Simulation summary

Q: What does DFT-r2SCAN give for Ca₂TiIrO₆ (space group P2₁/c)?
A: The total magnetic moment is 1.0 μB per formula unit.

Q: What does r2SCANh give for SrCaTa₂Nb₂O₁₂ (space group P3̄)?
A: The net moment is 0.00 μB/formula unit.

Q: What does DFT-HSE06 give for CaV₃O₈ (space group C2/m) (remark: the magnetic order is undecided)?
A: The net moment is 1.00 μB/formula unit.

Q: What does DFT-r2SCAN give for Ir₃Ge₂ (space group Pnma)?
A: The net magnetic moment is 0.00 μB/formula unit.